DFT results

When Th2GeSe (space group R-3m) is calculated with r2SCAN+rVV10, the 6d-projected electron count per Th site in the occupied bands is 2.7, the band center ε_6d − E_F of occupied Th states is -2.88 eV, the 5f-projected electron count per Th site in the occupied bands is 0.5, the band center ε_5f − E_F of occupied Th states is -1.75 eV, the 4s-projected electron count per Ge site in the occupied bands is 1.2 and the band center ε_4s − E_F of occupied Ge states is -8.32 eV. When Cu3GaF8 (space group P21) is calculated with r2SCAN+U, the 2p-projected electron count per F site in the occupied bands is 5.6 and the occupied F 2p band centre relative to the VBM is -5.70 eV.